DFT results

| Formula | Space group | Functional | Result |
|---|---|---|---|
| cubic lanthanum(III) oxide | Ia3̄, cubic | r²SCAN+D3 | cell volume 1461 Å³; number of atoms in the cell 80 |
| CsCuZrS₃ | Cmcm, orthorhombic | r²SCAN+D3 | cell volume (24 atoms) 565.4 Å³ |
| HfMoI₂Br₅ | Pc, monoclinic | r²SCAN+U+rVV10 | cell volume (18 atoms) 657.9 Å³ |
| AlGaP₂ | P4̄m2, tetragonal | GGA-PBE | cell volume 83.44 Å³; number of atoms in the cell 4 |